Computed values

Compound; Symmetry; System; Method; Remark; Result
MgCd2Hg2Te5 (010); Imm2, no. 44; slab thickness = 9.2 Å; DFT-r2SCAN; -; valence band maximum below the vacuum level 5.43 eV
amorphous Sb11Te89 (at.%); -; -; r2SCAN+rVV10; "a learned potential made the glass; its conductivities tend to be high"; "Cahill-Pohl lower limit to the thermal conductivity at 300 K 0.23 W/m-K; high-temperature minimum thermal conductivity (Cahill model) 0.23 W/m-K; longitudinal wave velocity 2.19 km s⁻¹; shear wave velocity 1.15 km s⁻¹"
Hf2ZrScNb4; Cm; -; DFT-r2SCAN; -; E_form 0.11 eV per atom
CaAgBi; F-43m; -; r2SCAN+rVV10; -; "ρ 7.26 g cm⁻³; decomposition energy (negative if stable) 30 meV per atom; atomisation energy per atom 3.26 eV per atom; D(E_F) 0.00 per eV per atom"
rhombohedral RbNdO2 (10-14)/cubic GaAs (111)B, coincidence cell 2; -; -; r2SCAN+rVV10; -; "ideal work of separation (W_sep) 1.09 J m-2; minimum interfacial distance 1.82 Å; dipole-induced potential shift at the interface -2.33 eV"
CdZn4Te4S; Imm2, no. 44; vanadium at the zinc position, Wyckoff 4d, x = 0, y = 0.41, z = 0.05; r2SCAN+rVV10 with HSE06 band edges; further charges may be stable; emission bandwidth at 300 K for electron capture by a center of charge +1 0.28 eV
MnPO4; C2/c, no. 15; -; r2SCAN+U; -; "high-frequency edge of the phonon DOS 1156 1/cm; ω_LO,max at Γ 1156 1/cm; mean vibrational frequency 499 1/cm; Debye temperature from the mean phonon frequency 957 K; widest gap in the phonon density of states 221 1/cm; zero-point vibrational energy (ZPVE) 92.8 meV per atom"
Sr3Al2MoO9; P-3m1, no. 164; -; DFT-r2SCAN; -; atomic volume 11.3 Å^3/atom
SrSmCuSe2S; Cmcm, no. 63; -; DFT-HSE06; 4f levels left out; theoretical lowest direct bandgap 2.21 eV
LiVO2; C2/m, no. 12; -; r2SCAN+U; -; "m_h* (11° from a) 1.4 m_e; hole mass along the b-axis 4.2 m_e; hole eff. mass (11° from ab-plane normal) 7.8 m_e"
Ga7AlO12; P-1, no. 2; -; DFT-r2SCAN; -; "effective mass of electrons at an angle of 45° to the normal of the ab plane 0.28 m_e; m_e* at 33° from a 0.29 m_e; effective mass m_n* for electrons 44° away from the c axis 0.30 m_e"
HgAs2; Fmmm; -; vdW-DF3-opt1; -; E_form 0.28 eV per atom